DFT results

Q: What does r2SCAN+rVV10 give for amorphous Si–B–Ge–O (17.8 at.% Si, 13.9 at.% B, 3.9 at.% Ge and 64.3 at.% O) (remark: a learned potential made the glass; the cells have voids)?
A: The vibrational entropy at 300 K is 1.73 k_B per atom and the zero-point energy is 111 meV/atom.

Task: estimate the r2SCAN meta-GGA result for FeIr2Ru (I4/mmm).
Answer: energy above hull 71 meV/atom, cohesive energy 6.36 eV/atom, states at Fermi level 0.87 per eV per atom, unenhanced Sommerfeld coefficient 8.24 mJ/(mol K²), density 16.56 g/cm³ and formation energy with spin-orbit coupling -0.060 eV/atom